Computed values

Mg₀.₈₇₅Cd₀.₁₂₅Se/InAs₀.₅P₀.₂₅Sb₀.₂₅, strained to InAs (110); HSE06+SOC; VBO (Mg0.875Cd0.125Se − InAs0.5P0.25Sb0.25): -1.766 eV; theoretical band gap E_g of Mg0.875Cd0.125Se: 2.921 eV; theoretical band gap E_g of InAs₀.₅P₀.₂₅Sb₀.₂₅: 0.261 eV
ZnO/Mg0.0625Cd0.125Zn0.8125O on ZnO(10−10); HSE06+SOC (remark: this method failed a lab check: barrier for holes); VBO (ZnO − Mg₀.₀₆₂₅Cd₀.₁₂₅Zn₀.₈₁₂₅O): -0.0288 eV
β-In0.5Al1.5O3/β-Ga1.25Al0.75O3, strained to β-Ga1.25Al0.75O3 (2̄01); a dielectric-dependent hybrid+SOC (remark: this method failed a lab check: barrier for holes); VBO (β-In0.5Al1.5O3 − β-Ga1.25Al0.75O3): 0.160 eV
In₀.₈₁₂₅Ga₀.₁₈₇₅P₀.₆₂₅Sb₀.₃₇₅/In₀.₄₃₇₅Al₀.₅₆₂₅P₀.₆₂₅Sb₀.₃₇₅, strained to GaAs₀.₁₂₅Sb₀.₈₇₅ (001); HSE06+SOC; VBO (In₀.₈₁₂₅Ga₀.₁₈₇₅P₀.₆₂₅Sb₀.₃₇₅ − In₀.₄₃₇₅Al₀.₅₆₂₅P₀.₆₂₅Sb₀.₃₇₅): 0.151 eV; theoretical band gap E_g of In₀.₈₁₂₅Ga₀.₁₈₇₅P₀.₆₂₅Sb₀.₃₇₅: 0.610 eV
β-Ga1.75In0.25O3/β-Ga1.75Al0.25O3, strained to β-Ga1.75Al0.25O3 (010); a dielectric-dependent hybrid+SOC (remark: this method failed a lab check: barrier for holes); VBO (β-Ga1.75In0.25O3 − β-Ga1.75Al0.25O3): -0.0475 eV
SrGe₀.₂₅Ti₀.₇₅O₃/KNb₀.₂₅Ta₀.₇₅O₃, strained to SrTiO₃ (001); a dielectric-dependent hybrid+SOC; VBO (SrGe0.25Ti0.75O3 − KNb0.25Ta0.75O3): 0.354 eV; theoretical band gap E_g of SrGe0.25Ti0.75O3: 3.57 eV; theoretical band gap E_g of KNb0.25Ta0.75O3: 3.55 eV
β-AlGaO3/β-Al0.5In0.25Ga1.25O3 on β-Ga2O3(010); a dielectric-dependent hybrid+SOC (remark: this method failed a lab check: barrier for holes); VBO (β-AlGaO₃ − β-Al₀.₅In₀.₂₅Ga₁.₂₅O₃): -0.090 eV
SrTiO3/AgTa0.75Sb0.25O3 on SrTiO3(001); a dielectric-dependent hybrid+SOC; VBO (SrTiO₃ − AgTa₀.₇₅Sb₀.₂₅O₃): -0.122 eV; theoretical band gap E_g of SrTiO₃: 3.447 eV; theoretical band gap E_g of AgTa₀.₇₅Sb₀.₂₅O₃: 3.486 eV
Al₀.₈₇₅In₀.₁₂₅N/Ga₀.₀₆₂₅Al₀.₉₃₇₅N, strained to GaN (0001); HSE06+SOC (remark: this method failed a lab check: barrier for holes); VBO (Al0.875In0.125N − Ga0.0625Al0.9375N): -0.0240 eV
In₀.₀₆₂₅Al₀.₁₂₅Ga₀.₈₁₂₅N/In₀.₀₆₂₅Al₀.₃₁₂₅Ga₀.₆₂₅N, strained to GaN (0001); HSE06+SOC (remark: this method failed a lab check: barrier for holes); VBO (In₀.₀₆₂₅Al₀.₁₂₅Ga₀.₈₁₂₅N − In₀.₀₆₂₅Al₀.₃₁₂₅Ga₀.₆₂₅N): 0.092 eV
Ga₀.₈₁₂₅Al₀.₁₈₇₅N/Ga₀.₂₅Al₀.₇₅N, strained to AlN (0001); HSE06+SOC (remark: this method failed a lab check: barrier for holes); VBO (Ga0.8125Al0.1875N − Ga0.25Al0.75N): 0.616 eV
In₀.₁₈₇₅Ga₀.₈₁₂₅P₀.₈₁₂₅Sb₀.₁₈₇₅/Zn₀.₆₂₅Hg₀.₃₇₅S, strained to Ge (110); HSE06+SOC; VBO (In0.1875Ga0.8125P0.8125Sb0.1875 − Zn0.625Hg0.375S): 0.939 eV; theoretical band gap E_g of In₀.₁₈₇₅Ga₀.₈₁₂₅P₀.₈₁₂₅Sb₀.₁₈₇₅: 1.671 eV; theoretical band gap E_g of Zn0.625Hg0.375S: 1.799 eV
Sr0.5Pb0.5Sn0.25Ti0.75O3/Y0.5La0.5ScO3, strained to Y0.5La0.5ScO3 (001); a dielectric-dependent hybrid+SOC; VBO (Sr0.5Pb0.5Sn0.25Ti0.75O3 − Y0.5La0.5ScO3): 0.783 eV; theoretical band gap E_g of Sr₀.₅Pb₀.₅Sn₀.₂₅Ti₀.₇₅O₃: 2.795 eV; theoretical band gap E_g of Y0.5La0.5ScO3: 6.313 eV
PbHfO₃/PbHf₀.₂₅Zr₀.₇₅O₃, strained to PrScO₃ (001); a dielectric-dependent hybrid+SOC; VBO (PbHfO3 − PbHf0.25Zr0.75O3): 0.049 eV; theoretical band gap E_g of PbHfO₃: 3.424 eV; theoretical band gap E_g of PbHf0.25Zr0.75O3: 2.901 eV
GaN/In₀.₀₆₂₅Al₀.₅Ga₀.₄₃₇₅N, strained to GaN (0001); HSE06+SOC (remark: this method failed a lab check: barrier for holes); VBO (GaN − In₀.₀₆₂₅Al₀.₅Ga₀.₄₃₇₅N): 0.220 eV
Ba₀.₅Sr₀.₅Hf₀.₅Sn₀.₅O₃/Pb₀.₅Sr₀.₅SnO₃, strained to Ba₀.₅Sr₀.₅Hf₀.₅Sn₀.₅O₃ (001); a dielectric-dependent hybrid+SOC; VBO (Ba0.5Sr0.5Hf0.5Sn0.5O3 − Pb0.5Sr0.5SnO3): -0.958 eV; theoretical band gap E_g of Ba₀.₅Sr₀.₅Hf₀.₅Sn₀.₅O₃: 6.613 eV; theoretical band gap E_g of Pb0.5Sr0.5SnO3: 3.162 eV